DFT results

amorphous Se-Ge-As (17 at.% Ge and 7 at.% As, balance Se) was studied in r2SCAN with HSE06's shift (remark: a learned potential made the glass), where its refractive index at 1550 nm equals 2.496. Within DFT-r2SCAN, Pd3Bi2As in Cmc21 is found to have a formation energy of -0.31 eV per atom.